Computed values

Hf3NiPd2GaAl2 [Amm2, No. 38] by r2SCAN meta-GGA → electrons per atom (filled shells, Ga 4s) 1.1, band centre from the Fermi level (filled shells, Ga 4s) -7.06 eV, electrons per atom (filled shells, Ga 4p) 2.5, band centre from the Fermi level (filled shells, Ga 4p) -3.18 eV, electrons per atom (filled shells, Al 3p) 2.4, band centre from the Fermi level (filled shells, Al 3p) -3.18 eV